Calculations on ordered W0.5Mo0.5IrRu2 [#38] with r2SCAN meta-GGA yield a θD from elastic constants of 494.9 K.